Task: estimate the G0W0+BSE result for magnesium monoxide (P3m1).
Answer: binding energy of the lowest Q = 0 exciton 0.707 eV, EX (lowest bright state) 6.008 eV and BSE refractive index at 589 nm 1.654
Experiment gives MgO (Fm-3m) an exciton binding energy of 89 meV and a refractive index of 1.71 (infrared, 1-5 um).

Task: estimate the DFT (r2SCAN) result for SrNi2Ga2 (P4/nmm).
Answer: mean Bader charge on strontium atoms 1.36 e, mean Bader charge on nickel atoms -0.58 e and mean Bader charge on gallium atoms -0.10 e

Task: estimate the DFT (r2SCAN) result for Ta2Pt3Se8 (Pbam).
Answer: Pugh's ratio B/G 1.61, longitudinal sound velocity vL 2.54 km/s, shear sound velocity 1.48 km/s, Debye-averaged speed of sound 1.64 km/s, ΘD 171 K and minimum lattice thermal conductivity κ_min 0.37 W/m·K

Q: What does DFT (r2SCAN) give for a Ga atom occupying a Ge lattice site in Cu2CdGeSe2Te2 (C2) (1/4 substitution)?
A: The ΔE_sub is -0.84 eV.